* AuGdNd2O6 (P-1): HSE06 (remark: 4f levels left out) calculated bandgap 3.44 eV
* ordered In0.125Ga0.875Sb (F-43m): r2SCAN+rVV10 calculated bandgap 0.26 eV
* Ta2SbO6F (Imma): G0W0 with spin-orbit coupling calculated bandgap 3.53 eV
* Ga2Zn2O5 (R3m): HSE06 calculated bandgap 3.00 eV